Calculated properties

crystal, symmetry, theory, result
tetragonal Sc₃Y₄, I4/mmm, r2SCAN, volume magnetization μ0M 0.036 T; spin polarisation at the Fermi level 22 %
orthorhombic Ru₅CoMn₆, Immm, r2SCAN, volume magnetization μ0M 1.46 T; spin polarisation at the Fermi level 68 %
triclinic C₁₃H₁₀CuN₂O₆, P-1, r2SCAN+rVV10, volume magnetization μ0M 0.040 T
monoclinic Ni₃BrCl₇, Cm, r2SCAN+U+rVV10, volume magnetization μ0M 0.20 T; spin polarisation at the Fermi level 99 %
V4FeRh, P4/mmm, r2SCAN, volume magnetization μ0M 0.17 T; spin polarisation at the Fermi level 39 %
triclinic MoSe₆ICl₆, P-1, r2SCAN+U+rVV10, volume magnetization μ0M 0.030 T
monoclinic Ti₃Te₄, C2/m, r2SCAN+rVV10, volume magnetization μ0M 0.022 T; spin polarisation at the Fermi level -25 %
C14H38N4NiO10, P-1, r2SCAN+rVV10, volume magnetization μ0M 0.045 T